TiTaN2 in P-3m1 was studied in PBEsol, where its lowest optical phonon frequency at Γ (imaginary shown as negative) equals 194.4 cm^-1, its phonon-limited basal-plane resistivity at 300 K equals 19.09 μΩ·cm, its c-axis electron-phonon resistivity at 300 K equals 40.91 μΩ·cm, its electron-phonon coupling constant λ equals 0.504 and its mean free path of electrons at 300 K equals 4.287 nm.
Within r2SCAN+rVV10, Tl2BaCl4 (thallium barium chloride) in P4/mmm is found to have a density of 5.53 g/cm^3 and an E_coh per atom of 3.68 eV atom⁻¹.
The (100) surface of Ba2ZnAsN in P4/mmm was studied in r2SCAN+rVV10, where its work function φ equals 2.41 eV.
Within PBE, HfTa3Al2C2 (hafnium tantalum aluminum carbide) in P3m1 is found to have an atomic volume of 15.0 A^3/atom.